Calculated properties

## Xe (space group Fm-3m)
vdW-DF3-opt2 results
unit cell volume: 228.5 Å³
number of atoms in the cell: 4

## naumannite (Ag2Se)
DFT-LDA results
remark: doubtful: it relaxed to a cell whose proportions differ from the given one's by over 8%
cell volume V (12 atoms): 225.1 Å³

## Na2Li5Ca4Bi5 (space group I-4)
r2SCAN meta-GGA results
cell volume (32 atoms): 952.3 Å³

## chalcopyrite ZnGeP2 (space group I-42d)
r2SCAN meta-GGA results
conventional cell volume: 318.7 Å³
number of atoms in the cell: 16

## LaOBr (space group P4/nmm)
HSE06+D3 results
unit cell volume: 128.0 Å³
number of atoms in the cell: 6

## FeNi5 (space group P-62m)
SevenNet-0 (machine-learned potential) results
unit cell volume (6 atoms): 65.15 Å³

## Ba2Pt2Ga3Sn (space group P1)
PET-OMAD-S (machine-learned potential) results
volume of the conventional unit cell: 190.1 Å³
number of atoms in the cell: 8
volume per atom: 23.76 Å³

## Mg2ZrTiO6 (space group Fm-3m)
DFT (PBE) results
unit cell volume: 501.4 Å³
number of formula units Z: 4
volume per atom: 12.54 Å³

## CSe2 (space group P4_2/mnm)
rVV10 results
volume of the conventional unit cell: 173.4 Å³
number of formula units Z: 2

## SrNiSi3 (space group Fmm2)
DFT (PBEsol) results
cell volume (Z = 4): 333.1 Å³

## YMn3V3Ge6 (space group P6mm)
PET-OMat-S (machine-learned potential) results
unit cell volume: 195.5 Å³
number of formula units Z: 1

## ScAu4Zn3 (space group P4/mmm)
r²SCAN+SOC results
cell volume V (8 atoms): 131.7 Å³
volume per atom: 16.46 Å³

## C3H9IPb (space group P2_1/m)
PET-OMAD-S+D3(BJ) (machine-learned potential) results
volume of the unit cell (Z = 2): 335.3 Å³

## Ba2SnTiO6 (space group Amm2)
rigid-ion Morse (force field) results
remark: doubtful
unit cell volume: 268.8 Å³
number of atoms in the cell: 20
volume per atom: 13.44 Å³

## hexagonal perovskite Ba5Ta4O15
HSE06 hybrid DFT results
volume of the conventional unit cell: 344.4 Å³
number of formula units Z: 1

## BeNH (space group P4/nmm)
r²SCAN+rVV10 results
unit-cell volume (Z = 2): 42.54 Å³

## BaAgIn2Bi (space group I4mm)
r2SCAN meta-GGA results
cell volume V: 302.6 Å³
number of atoms in the cell: 10

## Sr5NbV3O15 (space group P3m1)
DFT (PBEsol) results
unit cell volume (Z = 1): 288.3 Å³

## Zn2SeS (space group Pmn21)
PET-OMat-S+D3(BJ) (machine-learned potential) results
unit cell volume: 168.3 Å³
number of formula units Z: 2
volume per atom: 21.03 Å³

## GaAlB3N5 (space group R3m)
MS0 results
conventional cell volume (hexagonal axes, 30 atoms): 234.6 Å³

## AlGaMgO4 (space group R3m)
DFT (PBEsol) results
volume of the conventional unit cell (hexagonal axes, Z = 3): 217.0 Å³

## PbSnSTe (space group P2_1/m)
PET-MAD-S 1.6 (machine-learned potential) results
unit cell volume: 245.1 Å³
number of formula units Z: 2
volume per atom: 30.64 Å³

## La2AsSe (space group P4/mmm)
optPBE-vdW results
conventional cell volume (4 atoms): 117.3 Å³

## Sc7Ge2Te2 (space group Imm2)
PET-OMat-S (machine-learned potential) results
volume of the unit cell (22 atoms): 497.2 Å³

## SrMgZrPt2 (space group I-4m2)
MACE-MPA-0 (machine-learned potential) results
unit-cell volume: 234.6 Å³
number of formula units Z: 2

## BeAg2F4 (space group I-42m)
PET-MAD-S 1.6 (machine-learned potential) results
unit cell volume: 190.6 Å³
number of atoms in the cell: 14
volume per atom: 13.62 Å³

## ScBeAs (space group P-6m2)
r²SCAN+rVV10 results
volume of the unit cell (Z = 1): 44.97 Å³

## CaSe2 (space group Pnnm)
DFT-LDA results
cell volume V: 163.0 Å³
number of atoms in the cell: 6
volume per atom: 27.17 Å³

## Ba2SO (space group P4/mmm)
r2SCAN meta-GGA results
volume of the unit cell: 111.8 Å³
number of formula units Z: 1

## Ca2RhNiZn (space group Cm)
r2SCAN meta-GGA results
cell volume V (Z = 2): 194.5 Å³

## TaAgS2 (space group P6_3mc)
vdW-DF-cx results
volume of the conventional unit cell: 141.8 Å³
number of atoms in the cell: 8
volume per atom: 17.72 Å³

## GaAlS3 (space group Cc)
r²SCAN+rVV10 results
unit cell volume: 429.0 Å³
number of formula units Z: 4
volume per atom: 21.45 Å³